compound  symmetry  functional  result
orthorhombic CuNa2F5  Imm2  DFT (r2SCAN)  maximum spin moment within an atomic sphere 1.14 μ_B
monoclinic OsTl2KBr8  P2/m  r2SCAN+rVV10  maximum spin moment within an atomic sphere 1.32 μ_B
rhombohedral CoCm7Cl12  R-3  r2SCAN+U+rVV10  maximum spin moment within an atomic sphere 6.67 μ_B
GdMgCuAs2  P3m1  DFT (r2SCAN)  maximum spin moment within an atomic sphere 7.00 μ_B
ZrTaCo2  P21/m  DFT (r2SCAN)  maximum spin moment within an atomic sphere 0.86 μ_B
monoclinic CuAg3F6  P21/c  r2SCAN+U  maximum spin moment within an atomic sphere 0.79 μ_B; splitting between spin-up and spin-down bands averaged over the top 1 eV of filled states 0.011 eV; average spin splitting within 1 eV above the conduction band minimum 0.061 eV; total energy of the lowest non-AM ordering minus that of the lowest AM ordering 4.7 meV per magnetic atom
monoclinic HfCe2Rb3Se6  C2/m  r2SCAN+rVV10  maximum spin moment within an atomic sphere 1.10 μ_B
triclinic Zn4Cu7Mn  P-1  DFT (r2SCAN)  maximum spin moment within an atomic sphere 3.86 μ_B
orthorhombic MnLaN2  Pmmn  DFT (r2SCAN)  maximum spin moment within an atomic sphere 2.93 μ_B
orthorhombic FeRbF4  Pmmn  r2SCAN+U  maximum spin moment within an atomic sphere 4.02 μ_B; total energy of the lowest non-AM ordering minus that of the lowest AM ordering -0.5 meV per magnetic atom
KBa3US6  R-3c  r2SCAN+rVV10  maximum spin moment within an atomic sphere 1.19 μ_B; splitting between spin-up and spin-down bands averaged over the top 1 eV of filled states 0.010 eV; average spin splitting within 1 eV above the conduction band minimum 0.009 eV; total energy of the lowest non-AM ordering minus that of the lowest AM ordering -0.2 meV per magnetic atom
monoclinic Zn11FeZr  C2/m  DFT (r2SCAN)  maximum spin moment within an atomic sphere 2.59 μ_B
trigonal IrScBiO6  P-31c  DFT (r2SCAN)  maximum spin moment within an atomic sphere 1.03 μ_B
monoclinic FeMnNiS3  P21/m  r2SCAN+rVV10  maximum spin moment within an atomic sphere 3.73 μ_B